r2SCAN+rVV10 gives S4SnSr3 [No. 47] a mean Bader charge (Sr) of 1.52 e, a mean Bader charge (Sn) of 1.03 e and a mean Bader charge (S) of -1.40 e.
r2SCAN shifted to the HSE06 gap gives N2O11Sr2Ti6 [No. 8] an onset of direct absorption at 1 per μm of 3.64 eV, a calculated onset above band gap of 0.02 eV, an onset of direct absorption at 10 per μm of 3.88 eV, a direct absorption at 589 nm of 0.00 per μm and an efficiency of an ideal solar cell 0.5 μm thick by direct absorption of 0.6 %.
r²SCAN gives Ba3O8Ta2 [No. 166] an energy of formation of -3.23 eV per atom.
HSE06 predicts that As2Na4Zn [No. 166] (-2.4% biaxial strain parallel to (0001)) has a calculated smallest direct gap of 1.332 eV, an energy relative to the unstrained cell of 5.593 meV/atom and a mean in-plane stress, positive in tension of -1.436 GPa.
HSE06 with spin–orbit coupling predicts that valence-band holes in B20 osmium monosilicide has a highest power factor over relaxation time (300 K) of 10 ×10¹⁰ W/(m K² s), a highest power factor over relaxation time (600 K) of 25 ×10¹⁰ W/(m K² s) and a highest power factor over relaxation time (900 K) of 38 ×10¹⁰ W/(m K² s).
r²SCAN predicts that Co3Cs2S4 [No. 72] has a Curie Weiss temperature of -691 K.
r²SCAN predicts that Al3CaNi [No. 62] has a states at the Fermi level per eV per atom of its element (Ca 3d) of 0.29, a states at the Fermi level per eV per atom of its element (Ni 3d) of 0.26 and a states at the Fermi level per eV per atom of its element (Al 3p) of 0.27.
r²SCAN gives K6O(SO4)2 [Fm-3m] a mean electron mass of 0.58 electron masses.
HSE06 gives InKO6Te2 [No. 62] a calculated band gap of 4.11 eV.
r2SCAN with spin–orbit coupling gives AgBiCa [No. 186] (remark: The undoped crystal's own electrons and holes change the coefficient by 10 μV/K or more up to 10²⁰ per cm³ at 300 K, up to 10²⁰ at 600 K and up to 10²⁰ at 900 K, and the second set's often at heavier doping and lower temperature too. Those values, of which some even have their sign reversed, hang on the overlap, and on giving electrons and holes the same relaxation time. r2SCAN can close a real gap. HSE06 gives these bands no gap) a undoped Seebeck coefficient with scattering by density of states (300 K) of 66 μV/K, a undoped Seebeck coefficient with scattering by density of states (600 K) of 67 μV/K and a undoped Seebeck coefficient with scattering by density of states (900 K) of 56 μV/K.
r2SCAN+rVV10 predicts that ErRbTe3Zn [No. 63] has a bulk modulus of 24 GPa.
r2SCAN shifted to the HSE06 gap predicts that NiPd3S4 [No. 84] has a refractive index at 589 nm (across c) of 4.42 and a refractive index at 589 nm (along c) of 5.18.
B1WC gives Pb substituting for Ta in Ba2LaTaO6 [C2/m] (1 in 4) a calculated widest gap near the Fermi level of 3.400 eV, a calculated gap between filled and empty levels of 0.000 eV, a net spin moment of the cell of 0.996 μB and a largest spin moment on one atom of 0.140 μB.
r2SCAN+rVV10 predicts that CS14 [No. 166] has a mean Bader charge (C) of -1.28 e and a mean Bader charge (S) of 0.09 e.
r2SCAN+rVV10 gives La4Se5Sr [No. 139] a field gradient Vzz (Sr) of 1.34 ×10²¹ V/m², a field gradient's asymmetry (Sr) of 0.00, a quadrupole coupling size (Sr) of 9.91 MHz and a highest NQR line (Sr) of 1.65 MHz.
r2SCAN+rVV10 gives the (10-11) surface of Ba5Bi3 [P63/mcm] (ending in Bi over half a plane of Ba and Ba, from the bulk band edges) a surface electron affinity of 3.01 eV.
r²SCAN predicts that BaCa2Zn2Ge2 [R-3m] has a wavelength (dip in reflectance) of 660 nm and a reflectance (dip in reflectance) of 38 %.
r²SCAN predicts that La2Pd4PtSn3 [No. 115] has a width of hyperbolic range of 0.00 eV and a mean interband ε2 from 800 to 2500 nm of 32.
GW (G0W0@r2SCAN) gives AlCdSbTe [No. 160] (at the lattice parameters of ZnAlSbTe) a calculated band gap of 2.30 eV.
r²SCAN gives hole self-trapping in diopside (calcium magnesium metasilicate) a trapping energy of 0.91 eV, a level above valence band of 2.25 eV, a distortion energy of 1.34 eV and a hopping barrier of 0.24 eV.
HSE06 with spin–orbit coupling gives electrons in Y4Al4O11 [Pm] a Seebeck coefficient at 900 K (doping 1e+18 per cm³) of -731 μV/K, a Seebeck coefficient at 900 K (doping 1e+19 per cm³) of -533 μV/K, a Seebeck coefficient at 900 K (doping 1e+20 per cm³) of -336 μV/K and a Seebeck coefficient at 900 K (doping 1e+21 per cm³) of -146 μV/K.
r²SCAN predicts that CSn2Zr6(011) surface [No. 14] has a work function of 4.06 eV.
HSE06 gives C14H20O6 [No. 2] a calculated least direct gap of 4.58 eV and a calculated band gap with spin-orbit coupling of 4.48 eV.
r2SCAN+rVV10 predicts that BaSnCl6 [Cc] has an energy above hull of 36 meV/atom, a cohesive energy of 3.57 eV/atom, a density of 3.28 g/cm³ and a formation energy with spin-orbit coupling of -1.877 eV/atom.
r²SCAN predicts that CaInZn3 [No. 67] has an interband ε2 (3 eV) of 14 and an interband ε2 (5 eV) of 4.2.
r2SCAN+U+rVV10 gives Cl8Mn3Sn [No. 166] a volume of 24.6 Å³ per atom.
r2SCAN+U predicts that Ba2MoO6U [No. 225] has an electron density of states mass of 2.5 m_e, an effective density of conduction states at 300 K of 9.7e+19 per cm³, a distance to the next conduction band of its spin of 0.19 eV, a hole mass of 1.2 m_e, a hole density of states mass of 2.4 m_e and an effective density of valence states at 300 K of 9.6e+19 per cm³.
LDA+SOC predicts that Mo3Se3SnTe5 [No. 156] has a density of states within about 0.4 eV of the Fermi level of 0.253 states/eV per atom.
BEEF-vdW predicts that Cr2K3P3S12 [No. 14] (remark: it relaxed far from the starting structure) has a calculated band gap of 1.69 eV.
r2SCAN with spin–orbit coupling predicts that conduction electrons in Ba2InSe5Y [No. 36] has a highest power factor over relaxation time (300 K) of 2.3 ×10¹⁰ W/(m K² s), a highest power factor over relaxation time (600 K) of 7.5 ×10¹⁰ W/(m K² s) and a highest power factor over relaxation time (900 K) of 14 ×10¹⁰ W/(m K² s).
r²SCAN gives CaRu2Ga2C [P4/mmm] an electrons per atom (filled shells, C 2p) of 3.1 and a band centre from the Fermi level (filled shells, C 2p) of -4.90 eV.
r²SCAN predicts that Li3O8Sc5(01-12) surface [No. 166] has a surface energy of 1.04 J/m².